DFT results

Compound & Symmetry & Case & Functional & Remark & Result \\
\hline
Ag2CuS2 & P2_1/c & - & vdW-DF & - & cell volume per atom 20.3 Å^3/atom \\
SrCa2Se3 & P-3m1 & point defect La_Ca, under the most favorable growth conditions for the defect & r²SCAN+rVV10 with HSE06 band edges & - & energy of defect formation with the Fermi level at the gap centre -0.74 eV \\
Y2RuAl4Ge2 & I4/mmm & - & r2SCAN & - & number of electrons in occupied 4d states per Y atom 2.2; occupied Y 4d band center relative to the Fermi level -2.49 eV; number of electrons in occupied 4d states per Ru atom 7.8; occupied Ru 4d band center relative to the Fermi level -2.72 eV; number of electrons in occupied 3p states per Al atom 1.9; occupied Al 3p band center relative to the Fermi level -3.84 eV \\
ScNiRhCu & Pmmm & - & r2SCAN & - & elastic tensor component C44 99.0 GPa; elastic tensor component C55 96.3 GPa; elastic tensor component C66 83.7 GPa \\
Li2U4W4O25 & C2/c & - & HSE06 & - & theoretical minimum direct band gap 3.95 eV; theoretical band gap including spin-orbit coupling 3.51 eV \\
Cd2SeTe & I-42d & - & r2SCAN & - & unit-cell parameter a 6.345 Å; c-axis lattice parameter 12.68 Å; mass per unit volume 5.614 g/cm3; average nearest-neighbor distance 2.709 Å \\
Mg5ZnTi4V2N12 & C2/m & double counting: fixed, bands: r2scan, kelvin: 600 & r²SCAN+DMFT at 600 K with a fixed double counting & - & magnetic-ion contribution to the states at the poorer edge of the DMFT gap (0 if there is no gap or a wide band sets it) 0.00 % \\
KSmF4 & Pnma & for T = 600 K & r2SCAN & - & κ_L,a 1.5 W m-1 K-1; b-direction phonon thermal conductivity k_ph 2.2 W m-1 K-1; lattice thermal conductivity along the c axis 1.1 W m-1 K-1 \\
Sr3Fe2O4Cl2 & I4/mmm & for T = 600 K & r²SCAN+U & - & median free path of the heat carriers 2.8 nm; κ-weighted median phonon speed 2.7 km s⁻¹; median τ_ph (heat carriers) 1.3 ps \\
AuSnSb & F-43m & - & r2SCAN & - & enthalpy of formation 0.04 eV atom⁻¹ \\
alpha-alumina & - & (Si_Al–V_Al) defect complex & PBE0 & Si_Al–v_Al(-4) may not be converged; Si_Al–v_Al can rearrange into a lower defect & transition level ε(-2/-4) measured from the VBM 8.42 eV \\
ErAsTe & Pnma & - & r2SCAN & - & root-mean-square displacement of Er along one axis at 298 K 0.080 Å; root-mean-square displacement of As along one axis at 298 K 0.083 Å; root-mean-square displacement of Te along one axis at 298 K 0.079 Å \\
In10Ga4Se21 & P31c & - & r²SCAN+rVV10 & - & mass per unit volume 5.38 g/cm3; formation energy with respect to competing phases 21 meV per atom \\
Ca2FeSn2 & C2/m & - & r2SCAN & - & number of electrons in occupied 3d states per Fe atom 6.7; occupied Fe 3d band center relative to the Fermi level -2.75 eV; number of electrons in occupied 5s states per Sn atom 1.6; occupied Sn 5s band center relative to the Fermi level -7.35 eV; number of electrons in occupied 5p states per Sn atom 3.7; occupied Sn 5p band center relative to the Fermi level -2.05 eV \\
Mn5O9F & P1 & at 600 K & r²SCAN+U+rVV10 & - & κ_L,a 4.2 W m-1 K-1; b-direction phonon thermal conductivity k_ph 24 W m-1 K-1; lattice thermal conductivity along the c axis 23 W m-1 K-1 \\
hexagonal Mg(0001) covered by monoclinic Nb2Se(001), fit 3 & - & - & r²SCAN+rVV10 & - & work per unit area to separate the interface into two free surfaces 1.08 J m⁻²; shortest nearest-neighbor distance across the interface 2.78 Å; work function of Nb2Se minus that of Mg -0.224 eV \\
3R-molybdenum ditelluride & R3m & point defect Re_Mo, under the most favorable growth conditions for the defect & r²SCAN+rVV10 with HSE06 band edges & - & formation energy (charge +1, Fermi level at VBM) 0.17 eV; formation energy (charge 0, Fermi level at VBM) 1.05 eV; formation energy (charge -1, Fermi level at VBM) 2.38 eV \\
NiRuP4 & P2/m & - & r2SCAN & - & unscreened free-electron (Drude) plasma energy 2.94 eV; smallest eigenvalue of the unscreened plasma frequency tensor 2.41 eV; position of the lowest plasmon resonance 22.12 eV; solar absorptivity of the opaque material 54 %; T_vis of a 10 nm film 22 %; energy width ΔE of the hyperbolic window 0.00 eV \\
Cs2KMg2H7 & I4/mmm & - & HSE06 & - & theoretical electronic band gap 4.22 eV \\
a-Hf2Si2N2O5 & - & point defect Si_O, mean across sites & HSE06 & this method missed its lab check in oxides; a learned potential made the glass & vertical level position in the gap measured from E_V, charge change +2 to +1 3.78 eV; vertical charge transition level below the CBM, charge +2 to +1 0.56 eV; vertical level position in the gap measured from E_V, charge change +1 to +2 0.79 eV; vertical charge transition level below the CBM, charge +1 to +2 3.60 eV; vertical level position in the gap measured from E_V, charge change +1 to 0 3.30 eV; vertical charge transition level below the CBM, charge +1 to 0 1.08 eV \\
Zr3Te2 & I4/mmm & - & r2SCAN & the crystal is unstable & energy released on H2 uptake 2.11 eV per molecule \\
Hg3MnS4 & Pmn2_1 & - & r²SCAN+rVV10 & - & E_hull 40 meV per atom; atomisation energy per atom 2.67 eV atom⁻¹; mass per unit volume 6.66 g/cm3; E_form (SOC) -0.425 eV atom⁻¹ \\
lacunar spinel AlMo4S8 & F-43m & - & r2SCAN & - & dE_g/dP -14.6 meV/GPa; theoretical derivative of the band gap with respect to ln V 1.43 eV; theoretical direct-gap volume deformation potential a_V 0.97 eV; logarithmic volume derivative of the magnetic moment 0.47; B 97.8 GPa \\
NaLiSiF6 & P312 & - & r2SCAN & - & theoretical minimum direct band gap 9.00 eV \\
HfSn2Te6 & P-3m1 & under biaxial strain of +1% in the (0001) plane & rVV10 & - & lowest zone-centre optic mode frequency (negative when imaginary) 13.00 cm⁻¹ \\
Sc2Rh & Fd-3m & - & r2SCAN & - & cell volume per atom 19.3 Å^3/atom \\
Sr2CeNpS6 & P2_1/c & - & r²SCAN+rVV10 & - & number of electrons in occupied 3p states per S atom 4.8; S 3p-band center vs. VBM (occupied states) -1.93 eV \\
tetragonal CuInS2(101) covered by rhombohedral MgAl2Se4(0001) & - & - & r²SCAN+rVV10 with HSE06 band edges & - & VBO (MgAl2Se4 − CuInS2) 0.456 eV; CBO (MgAl2Se4 − CuInS2) 1.23 eV \\
Sr5Mg4Ga4 & I4/m & - & r2SCAN & - & electric field gradient (EFG) V_zz at magnesium nuclei 1.19 ×10²¹ V/m²; Mg quadrupolar asymmetry parameter η_Q 0.00; Mg NQCC (absolute value) 5.72 MHz; highest-frequency Mg NQR line 1.72 MHz \\
Co2CuGe2 & Pmma & - & r2SCAN & - & spectral bandwidth of optical hyperbolicity 0.00 eV; C*_ab 2; L* colour parameter 71.3; a* value 2; color coordinate b* 2; smallest eigenvalue of the plasma frequency tensor 3.08 eV \\
Sc12CuIn3 & P4/mmm & - & r2SCAN & - & electric field gradient (EFG) V_zz at copper nuclei 1.29 ×10²¹ V/m²; Cu quadrupolar asymmetry parameter η_Q 0.00; Cu NQCC (absolute value) 6.88 MHz; highest-frequency Cu NQR line 3.44 MHz \\
CdBeTe2 & Pmn2_1 & - & r²SCAN+rVV10 & - & average atomic basin volume of cadmium from Bader analysis 23.4 Å^3; average atomic basin volume of beryllium from Bader analysis 3.2 Å^3; average atomic basin volume of tellurium from Bader analysis 42.4 Å^3 \\